| crystal | space group | method | result |
|---|---|---|---|
| Al1 V2 Zn5 | C222, #21 | HSE12s | volume of the conventional unit cell (Z = 2) 246.6 Å³ |
| Ca3SrNb2O9 | P-3m1 | DFT-PBEsol | volume of the unit cell 222.5 Å³; number of formula units Z 1 |